First-principles data

* VFeRuGe in F-43m, double counting: fixed, bands: r2scan, kelvin: 600: r2SCAN+DMFT at 600 K with a fixed double counting, paramagnetic paramagnet's gap by DMFT 0.0 eV, paramagnet's largest lasting local moment along one axis by DMFT 0.99 μB, largest instantaneous local moment along one axis by DMFT 1.87 μB
* non-crystalline Sn<sub>0.58</sub>Zn<sub>0.27</sub>W<sub>0.15</sub>O<sub>x</sub>: r2SCAN+rVV10 (remark: a learned potential made the glass) density 6.48 g/cm³
* Ta2NiSe4S2 in C2/m: r2SCAN+rVV10 elastic constant (C44) 17.7 GPa, elastic constant (C55) 17.5 GPa, elastic constant (C66) 8.9 GPa, elastic constant (C15) 2.3 GPa, elastic constant (C25) 3.7 GPa, elastic constant (C35) 21.3 GPa
* NiFeTe<sub>2</sub> in P-4m2: r2SCAN+rVV10 magnetic moment 0.00 μB/atom
* Pd<sub>3</sub>TaTeSe<sub>7</sub> in Pm, +2.4% uniaxial strain along [001], other dimensions held: r2SCAN+SOC density of states within about 0.4 eV of the Fermi level 0.366 states/eV per atom
* ZrIrCoAl in F-43m, +2.4% biaxial strain in the (001) plane: HISS lowest optical phonon at the zone centre (negative if imaginary) 150.8 cm⁻¹
* PdGeSbO<sub>6</sub> in C2/c: r2SCAN shifted to the HSE06 gap refractive index at long wavelengths 2.55, electronic permittivity 6.49, refractive index at 589 nm 3.25, birefringence at long wavelengths 0.144, birefringence at 589 nm 0.454, onset of direct absorption at 1 per μm 1.73 eV
* Zn6S2TeSe3 in P1, +1.5% uniaxial strain along [001]: HSE06 calculated band gap 2.39 eV
* ordered Sr<sub>0.5</sub>Ca<sub>0.5</sub>Te in P4/mmm, at 600 K: r2SCAN+rVV10 median free path (heat carriers) 13 nm, median speed (heat carriers) 1.9 km/s, median lifetime (heat carriers) 6.2 ps
* BeCd<sub>3</sub>O<sub>4</sub> in I-42m, on the lattice of BeZn3O4: r²SCAN mean distance to the nearest neighbour 1.712 Å, mean distance from the Cd site to its 4 nearest neighbours 2.038 Å
* UBi<sub>2</sub>O<sub>6</sub> in P-3m1: r2SCAN+D4 static dielectric constant 43.8
* NbMo<sub>2</sub>O<sub>6</sub> in P4<sub>2</sub>nm: r2SCAN+U electron mass (in the ab plane) 2.7 m_e, electron mass (along c) 3.8 m_e
* Li<sub>2</sub>RaP<sub>2</sub> in I4/mmm: r²SCAN electrons per atom (filled shells, P 3p) 4.5, band centre from the valence band top (filled shells, P 3p) -2.50 eV
* cubic Ac(110)/rhombohedral PtCoO<sub>2</sub>(01-12): r2SCAN+rVV10 work of separation 2.66 J/m², shortest distance across 2.36 Å, contact potential -2.27 eV
* Ta2Mo3 in R-3m: HSE06 density of states within about 0.2 eV of the Fermi level 0.363 states/eV per atom, shear modulus (Hill average) 109.4 GPa, Young's modulus (Hill average) 287.2 GPa, elastic constant C11 397.4 GPa, elastic constant C12 178.3 GPa, elastic constant C13 204.3 GPa
* Hf2Nb9Tc in Pmm2: PBEsol with the coupling to phonons, with spin-orbit coupling Sommerfeld coefficient γ, with spin-orbit coupling 80.86 mJ/(mol K²)